Simulation summary

| Formula | Space group | Theory | Remark | Result |
|---|---|---|---|---|
| B3 zinc(II) oxide | - | PBE+D3(BJ) | - | volume of the unit cell (8 atoms) 96.89 Å³ |
| TiLaAs₂ | R3̄m | DFT-PBEsol | - | volume of the unit cell (hexagonal axes) 261.5 Å³; number of atoms in the cell 12 |
| ordered W₀.₅Mo₀.₅N | P3̄m1 | SevenNet-l3i5 (machine-learned potential) | - | conventional cell volume 41.19 Å³; number of atoms in the cell 4 |
| InPdCoSc | P4/nmm | r²SCAN+rVV10 | - | volume of the unit cell 129.5 Å³; number of formula units Z 2 |
| Ta3NbMo3Pt | Pmmm | DFT-r2SCAN | - | unit cell volume (8 atoms) 133.1 Å³ |
| Hg₂Ca | P6/mmm | PET-OMat-S (machine-learned potential) | - | conventional cell volume (3 atoms) 79.56 Å³ |
| Mn7SiO12 | P42/nmc | DFT-HSE06 | - | unit cell volume 414.8 Å³; number of atoms in the cell 40 |
| Sn₂PdBa | Cmcm | r²SCAN+SOC | - | cell volume V 449.1 Å³; number of formula units Z 4 |
| Pt₅PdGeSi₅ | Pmm2 | DFT-PBEsol | - | unit cell volume (12 atoms) 174.2 Å³ |
| GeZrO3 | Amm2 | DFT-PBE | - | unit cell volume (10 atoms) 145.5 Å³ |
| Er2Ir3Sn5 | Cmc21 | DFT-r2SCAN | - | conventional cell volume (Z = 4) 834.4 Å³; volume per atom 20.86 Å³ |
| Y₃Te₂Se₂ | C2/m | DFT-PBEsol | - | volume of the conventional unit cell (14 atoms) 396.0 Å³ |
| Sb₃Ga₃P₂As₄ | Cm | PET-OMat-S (machine-learned potential) | - | volume of the conventional unit cell 600.8 Å³; number of formula units Z 2 |
| yttrium(III) iodide | R3̄c | DFT-r2SCAN | - | unit cell volume (hexagonal axes, 24 atoms) 1016 Å³ |
| BaLi₂GeS₄ | I4̄2m | HSEsol | - | cell volume 349.1 Å³; number of atoms in the cell 16 |
| LaLuCu2O6 | R32 | DFT-PBEsol | - | volume of the conventional unit cell (hexagonal axes) 325.9 Å³; number of atoms in the cell 30 |
| ZnRhNiLa | R3m | DFT-r2SCAN | - | unit cell volume (hexagonal axes) 230.3 Å³; number of atoms in the cell 12 |
| wurtzite mercuric telluride | - | DFT-PBE | doubtful | volume of the unit cell 147.7 Å³; number of atoms in the cell 4 |
| GaAgRbF₆ | C2 | DFT-PBEsol | - | conventional cell volume 318.5 Å³; number of atoms in the cell 18; volume per atom 17.70 Å³ |
| AuBaO₂ | C2/m | DFT-PBEsol | - | volume of the unit cell (16 atoms) 281.4 Å³; volume per atom 17.59 Å³ |
| WMoS3Se | P3m1 | PET-MAD-S 1.6+D3(BJ) (machine-learned potential) | - | volume of the unit cell 111.2 Å³; number of formula units Z 1; volume per atom 18.53 Å³ |
| Sn₅Si | P3̄m1 | DFT-PBEsol | - | unit cell volume (12 atoms) 386.4 Å³ |
| niobia | Pmm2 | PET-MAD-S 1.6 (machine-learned potential) | - | cell volume (14 atoms) 174.2 Å³ |
| Ga₂Zn₃Ni₃ | Pmmm | DFT-HSE06 | - | unit cell volume (8 atoms) 101.0 Å³ |
| full-Heusler MnRh₂Ge | - | DFT-r2SCAN | - | unit cell volume (16 atoms) 220.0 Å³; volume per atom 13.75 Å³ |
| NbAs2 | I4/mmm | MACE-MPA-0 (machine-learned potential) | - | unit cell volume (6 atoms) 101.6 Å³; volume per atom 16.93 Å³ |
| ScCoH4 | Cmcm | DFT-r2SCAN | - | unit cell volume (24 atoms) 171.1 Å³ |
| Ti3N2H2 | R-3m | DFT-r2SCAN | - | unit cell volume (hexagonal axes) 176.4 Å³; number of atoms in the cell 21 |
| fcc Pr | Fm-3m | r²SCAN+rVV10 | - | unit cell volume 143.1 Å³; number of atoms in the cell 4; volume per atom 35.78 Å³ |
| HfMg₆S₈ | Fm3̄m | DFT-r2SCAN | - | unit cell volume 1128 Å³; number of formula units Z 4 |
| Ge2ZrTiO6 | I4mm | DFT (LDA) | - | unit cell volume 253.1 Å³; number of atoms in the cell 20; volume per atom 12.65 Å³ |
| Ta₃HfN₄ | P6̄m2 | MACE-MPA-0 (machine-learned potential) | - | unit-cell volume 87.32 Å³; number of formula units Z 1 |